{"formula": "Li2SrThCl8", "sg": "P2/m", "xc": "r2SCAN+rVV10 shifted to the HSE06 gap", "refractive index for 589 nm light polarised at an angle of 43° to the a-axis": 1.71, "n (E ∥ b, λ = 589 nm)": 1.74, "principal refractive index at 589 nm (axis inclined 40° to c)": 1.76}
{"formula": "RbTl2ScBr6", "sg": "R-3", "xc": "r2SCAN+rVV10 shifted to the HSE06 gap", "real part of the refractive index at 589 nm with the electric field perpendicular to c": 1.99, "n (E ∥ c, λ = 589 nm)": 1.98}
{"formula": "Zn2MnV3O8", "sg": "C2/m", "xc": "r2SCAN+U shifted to the HSE06 gap", "refractive index for 589 nm light polarised at an angle of 10° to the a-axis": 2.27, "principal refractive index at 589 nm (axis inclined 24° to c)": 2.66, "n (E ∥ b, λ = 589 nm)": 2.90}
{"formula": "C10H16B2Cl6P2", "sg": "Cmc21", "xc": "r2SCAN+rVV10 shifted to the HSE06 gap", "na(589 nm)": 1.76, "n (E ∥ b, λ = 589 nm)": 1.74, "n (E ∥ c, λ = 589 nm)": 1.70}
{"formula": "NaMgMn2O4", "sg": "P-1", "xc": "r2SCAN+U shifted to the HSE06 gap", "refractive index for 589 nm light polarised at an angle of 51° to the a-axis": 1.86, "n (λ = 589 nm, E at 36° to b)": 2.00, "refractive index for 589 nm light polarised at an angle of 39° to the a-axis": 2.07}
{"formula": "AgGa5Te8", "sg": "C2", "xc": "r2SCAN+rVV10 shifted to the HSE06 gap", "principal refractive index at 589 nm (axis close to the bc-plane normal)": 3.80, "principal refractive index at 589 nm (axis inclined 8° to c)": 3.82, "n (E ∥ b, λ = 589 nm)": 3.85}
{"formula": "Pb2(HF2)F3", "sg": "Cmcm", "xc": "r2SCAN shifted to the HSE06 gap+SOC", "na(589 nm)": 1.61, "n (E ∥ b, λ = 589 nm)": 1.58, "n (E ∥ c, λ = 589 nm)": 1.61}
{"formula": "CaSi7N10", "sg": "Pc", "xc": "r2SCAN shifted to the HSE06 gap", "n (λ = 589 nm, E nearly ⊥ ab)": 1.95, "n (E ∥ b, λ = 589 nm)": 1.96, "refractive index for 589 nm light polarised at an angle of 6° to the a-axis": 1.97}